DFT results

| compound | symmetry | method | theoretical smallest direct gap [eV] |
|---|---|---|---|
| Li$_{4}$SrAs$_{2}$ | R$\bar{3}$m | r2SCAN | 1.965 |